DFT results

| compound | symmetry | system | functional | remark | result |
|---|---|---|---|---|---|
| tetragonal Ir4SiZn3 | I4/mmm | - | r²SCAN | - | density of states within about 0.2 eV of the Fermi level 0.222 states/eV per atom; shear modulus (Hill average) 110.0 GPa; Young's modulus (Hill average) 287.8 GPa; elastic constant C11 411.7 GPa; elastic constant C12 167.5 GPa; elastic constant C13 182.8 GPa |
| trigonal Al2C2Hf3Ta | P3m1 | - | PET-MAD-S 1.6 (machine-learned potential) | - | elastic constant C44 124.9 GPa; Poisson's ratio (Hill average) 0.182; longitudinal speed of sound in a polycrystal 5.283 km/s; transverse speed of sound in a polycrystal 3.292 km/s; elastic Debye temperature 430.4 K |
| tetragonal CuMg2Pd | P4/mmm | - | HSE | without LO-TO splitting | highest zone-center phonon frequency 281 cm⁻¹ |
| monoclinic AsCdPbSb | Cc | - | GGA-PBEsol | - | lowest optical phonon at the zone centre (negative if imaginary) 28.34 cm⁻¹ |
| monoclinic As2LiNa2 | C2/m | - | r²SCAN | - | electrons per atom (filled shells, As 4s) 1.7; band centre from the Fermi level (filled shells, As 4s) -10.30 eV; electrons per atom (filled shells, As 4p) 4.1; band centre from the Fermi level (filled shells, As 4p) -2.19 eV |
| amorphous Zr0.9La0.1O1.95/GaN stack | - | - | r²SCAN with hybrid band edges | a learned potential made the glass | hole barrier 1.132 eV |
| orthorhombic Ba4ORh | Cmcm | - | r²SCAN | - | unscreened plasma energy of free electrons 1.85 eV; least unscreened plasma energy over polarisations 0.89 eV; lowest plasmon 7.78 eV; sunlight absorbed by an opaque piece 58 %; daylight through a 10 nm film 42 %; width of hyperbolic range 0.00 eV |
| tetragonal Al2Br2Li3SbTe2 | I-4m2 | - | r²SCAN+rVV10 | - | bulk modulus 30 GPa |
| monoclinic C9H8O2S | P2_1 | - | r²SCAN+rVV10 | - | mean Bader charge (O) -1.38 e; mean Bader charge (S) 2.62 e |
| Cs2YbF5 | C2/m | - | r²SCAN shifted to the HSE06 gap | - | refractive index at long wavelengths 1.42; electronic permittivity 2.02; refractive index at 589 nm 1.43; birefringence at long wavelengths 0.010; birefringence at 589 nm 0.010; Abbe number 150 |
| monoclinic Ca3F7 | C2/m | - | r²SCAN | - | other spins edge below the valence band top 0.01 eV; other spins edge above the conduction band bottom 6.71 eV |
| Y6C2SeS3 | C2/m | - | r²SCAN | - | width of hyperbolic range 0.00 eV; mean interband ε2 from 800 to 2500 nm 7.8 |
| LiSc2NbO6 | R3 | +4.5% biaxial strain in the (0001) plane | r²SCAN | - | lowest optical phonon at the zone centre (negative if imaginary) 147.3 cm⁻¹ |
| hexagonal Ca2CuP3Zn2 | P6_3/mmc | copper-on-zinc antisite defect, at the chemical potential limit most favorable to the defect | r²SCAN with HSE06 band edges | further charges may be stable | formation energy with Fermi level in mid gap -0.47 eV |
| rhombohedral Al4Co2Cu | R-3m | - | SevenNet-0 (machine-learned potential) | - | volume 13 Å³ per atom |
| monoclinic Ba2F7Y | C2/c | - | r²SCAN | - | net magnetic moment 0.0 μB per atom |